{"compound": "Sc5MgAu6", "space_group": "Immm, no. 71", "method": "r2SCAN", "density of states at the Fermi level with spin-orbit coupling [per eV per atom]": 0.58}
{"compound": "Ca2Ni5Sb3", "space_group": "Cmc21", "method": "r2SCAN", "density of states at the Fermi level with spin-orbit coupling [per eV per atom]": 0.52}
{"compound": "Hf3Fe7Co2", "space_group": "R-3m", "method": "r2SCAN", "density of states at the Fermi level with spin-orbit coupling [per eV per atom]": 0.66, "cohesive energy per atom with spin-orbit coupling (SOC) [eV per atom]": 5.14}
{"compound": "PtAg3", "space_group": "R-3m, no. 166", "method": "r2SCAN", "density of states at the Fermi level with spin-orbit coupling [per eV per atom]": 0.34}